Cd4MgHgSe4Te2 [Pmm2], at 6 GPa | HSE06 | V/N: 27.7 A^3/atom